Computed values

When glassy Pb0.46W0.4Te0.14O1.94 is calculated with r²SCAN+rVV10 (remark: a learned potential made the glass; the cells have voids; this method failed its lab check; its conductivities tend to be low), the vibrational thermal conductivity at 100 K in the Allen–Feldman model is 0.239 W/(m·K), the vibrational thermal conductivity at 150 K in the Allen–Feldman model is 0.291 W/(m·K), the vibrational thermal conductivity at 200 K in the Allen–Feldman model is 0.326 W/(m·K), the vibrational thermal conductivity at 250 K in the Allen–Feldman model is 0.353 W/(m·K), the vibrational thermal conductivity at 400 K in the Allen–Feldman model is 0.401 W/(m·K) and the vibrational thermal conductivity at 500 K in the Allen–Feldman model is 0.417 W/(m·K).
We ran r²SCAN+rVV10 on amorphous Al48Li35Si17 oxide (remark: a learned potential made the glass; this method failed its lab check; its conductivities tend to be low) and found that its vibrational thermal conductivity at 600 K in the Allen–Feldman model is 1.52 W/(m·K).
When glassy B-H-N (18 at.% H and 8 at.% N, balance B, mass density 2.446 g cm⁻³) is calculated with r²SCAN+rVV10 (remark: a learned potential made the glass; the glass is under strong stress; this method failed its lab check; its conductivities tend to be low), the vibrational thermal conductivity at 100 K in the Allen–Feldman model is 0.446 W/(m·K), the vibrational thermal conductivity at 150 K in the Allen–Feldman model is 0.786 W/(m·K), the vibrational thermal conductivity at 200 K in the Allen–Feldman model is 1.09 W/(m·K), the vibrational thermal conductivity at 250 K in the Allen–Feldman model is 1.34 W/(m·K), the vibrational thermal conductivity at 400 K in the Allen–Feldman model is 1.81 W/(m·K) and the vibrational thermal conductivity at 500 K in the Allen–Feldman model is 1.98 W/(m·K).
When amorphous Sb33Ge32S35 is calculated with r²SCAN+rVV10 (remark: a learned potential made the glass; this method failed its lab check; its conductivities tend to be low), the vibrational thermal conductivity at 600 K in the Allen–Feldman model is 0.178 W/(m·K).
We ran r²SCAN+rVV10 on glassy Si0.92Ge0.08O2 (remark: a learned potential made the glass; the cells have voids; this method failed its lab check; its conductivities tend to be low) and found that its vibrational thermal conductivity at 600 K in the Allen–Feldman model is 1.06 W/(m·K).
When glassy Ag0.11Te0.89 is calculated with r²SCAN+rVV10 (remark: a learned potential made the glass; this method failed its lab check; its conductivities tend to be low), the vibrational thermal conductivity at 600 K in the Allen–Feldman model is 0.165 W/(m·K).
We ran r²SCAN+rVV10 on glassy SiO2–PbO (48 mol% SiO2, 52 mol% PbO) (remark: a learned potential made the glass; this method failed its lab check; its conductivities tend to be low) and found that its vibrational thermal conductivity at 600 K in the Allen–Feldman model is 0.463 W/(m·K).
When glassy Hf0.6Ba0.35Sc0.05O1.625 is calculated with r²SCAN+rVV10 (remark: a learned potential made the glass; this method failed its lab check; its conductivities tend to be low), the vibrational thermal conductivity at 600 K in the Allen–Feldman model is 0.687 W/(m·K).
We ran r²SCAN+rVV10 on glassy Nb0.68Ti0.32O2.34 (remark: a learned potential made the glass; this method failed its lab check; its conductivities tend to be low) and found that its vibrational thermal conductivity at 100 K in the Allen–Feldman model is 0.432 W/(m·K), its vibrational thermal conductivity at 150 K in the Allen–Feldman model is 0.602 W/(m·K), its vibrational thermal conductivity at 200 K in the Allen–Feldman model is 0.721 W/(m·K), its vibrational thermal conductivity at 250 K in the Allen–Feldman model is 0.806 W/(m·K), its vibrational thermal conductivity at 400 K in the Allen–Feldman model is 0.945 W/(m·K) and its vibrational thermal conductivity at 500 K in the Allen–Feldman model is 0.990 W/(m·K).
When glassy Sb0.26Se0.37S0.37 is calculated with r²SCAN+rVV10 (remark: a learned potential made the glass; this method failed its lab check; its conductivities tend to be low), the vibrational thermal conductivity at 100 K in the Allen–Feldman model is 0.138 W/(m·K), the vibrational thermal conductivity at 150 K in the Allen–Feldman model is 0.146 W/(m·K), the vibrational thermal conductivity at 200 K in the Allen–Feldman model is 0.149 W/(m·K), the vibrational thermal conductivity at 250 K in the Allen–Feldman model is 0.151 W/(m·K), the vibrational thermal conductivity at 400 K in the Allen–Feldman model is 0.153 W/(m·K) and the vibrational thermal conductivity at 500 K in the Allen–Feldman model is 0.154 W/(m·K).
When glassy Ti0.69Nb0.2Si0.06La0.05O2.075 is calculated with r²SCAN+rVV10 (remark: a learned potential made the glass; this method failed its lab check; its conductivities tend to be low), the vibrational thermal conductivity at 100 K in the Allen–Feldman model is 0.461 W/(m·K), the vibrational thermal conductivity at 150 K in the Allen–Feldman model is 0.666 W/(m·K), the vibrational thermal conductivity at 200 K in the Allen–Feldman model is 0.816 W/(m·K), the vibrational thermal conductivity at 250 K in the Allen–Feldman model is 0.924 W/(m·K), the vibrational thermal conductivity at 400 K in the Allen–Feldman model is 1.10 W/(m·K) and the vibrational thermal conductivity at 500 K in the Allen–Feldman model is 1.16 W/(m·K).
We ran r²SCAN+rVV10 on glassy Si0.63B0.25Zn0.12O1.755 (remark: a learned potential made the glass; the cells have voids; this method failed its lab check; its conductivities tend to be low) and found that its vibrational thermal conductivity at 100 K in the Allen–Feldman model is 0.388 W/(m·K), its vibrational thermal conductivity at 150 K in the Allen–Feldman model is 0.526 W/(m·K), its vibrational thermal conductivity at 200 K in the Allen–Feldman model is 0.623 W/(m·K), its vibrational thermal conductivity at 250 K in the Allen–Feldman model is 0.695 W/(m·K), its vibrational thermal conductivity at 400 K in the Allen–Feldman model is 0.826 W/(m·K) and its vibrational thermal conductivity at 500 K in the Allen–Feldman model is 0.876 W/(m·K).